Calculated properties

- CoNi3 (space group Pmm2): DFT-r2SCAN average atomic basin volume of cobalt from Bader analysis 10.4 Å³, average atomic basin volume of nickel from Bader analysis 10.6 Å³
- Au4InPdSr (space group I-4m2): DFT-r2SCAN interband ε2 at 3 eV 9.0, interband ε2 at 5 eV 5.3
- AgPd2Pt (space group R-3m): r2SCAN with spin–orbit coupling magnetization due to electron spin 0.11 T
- HgMg2S3 (space group Fdd2): r2SCAN with HSE06 band edges p-type pinning energy E_pin(p) − E_VBM 0.46 eV, n-type Fermi-level limit below the conduction band edge 0.03 eV
- BiCr2Te6 (space group P-31m): DFT (LDA) net magnetic moment μ 0.5 μB per atom
- CoIr3U2 (space group P6_3/mmc): DFT-r2SCAN formation energy from the elements -0.5 eV per atom
- Ag3F6Na3O6W2 (space group R-3), Nb at the W position: DFT-HSE06 (remark: further charges may be stable) (-/0) level relative to the valence band maximum 0.90 eV, (-/0) level's depth below the conduction band minimum 3.12 eV
- Mo2Ta (space group Fd-3m): DFT-r2SCAN atomic volume 17 Å³ per atom
- GaNiSr2 (space group R3m): r2SCAN+rVV10 computed band gap 0.0 eV
- Au8CaCu4 (space group I4/mmm): DFT-r2SCAN maximum ρλ over the transport axes 17.8 ×10⁻¹⁶ Ω m²
- Pd3PtZn (space group C2/c): DFT-r2SCAN computed energy gap including spin-orbit interaction 0.00 eV
- O6ScTi3 (space group Cmmm): r2SCAN+U formation energy from the elements -3.3 eV per atom